DFT results

[HSE06+BSE] KLi2CuO2 [I4/mmm]: Eb^exc of the direct-exciton ground state = 1.671 eV, lowest bright exciton energy = 3.522 eV, 589 nm refractive index with excitonic contributions included = 2.008